Computed values

Crystal  Symmetry  Functional  Remark  E_form [eV per atom]  observed
Sr2Cu2O5  Pbam  r2SCAN  -  -1.77  -
Ag6MnF12  R-3  r2SCAN  -  -1.65  -
TiF4  Pnma  r2SCAN+rVV10  -  -3.65  formation enthalpy -1650.1 kJ/mol (298 K)
Sr2IrPtO6  P-3m1  LDA  doubtful: it includes the strain energy of another functional's geometry  -1.87  -
SrAuZn2Ga  Imm2  r2SCAN  -  -0.46  -
PrCdTl  P6_3/mmc  r2SCAN  -  -0.44  -
LaRhZn3  P21/m  r2SCAN  -  -0.46  -
Hf2NbSb  P4/mmm  MACE-MPA-0 (machine-learned potential)  -  -0.32  -
TaRu5Si4  P4/mmm  r2SCAN  -  -0.62  -
LaOs4Sb12  Im-3  HSEsol  -  -0.33  -
Au4Bi  Imma  r2SCAN  -  0.08  -
Li3V5O8  C2/m  r2SCAN+U  -  -2.40  -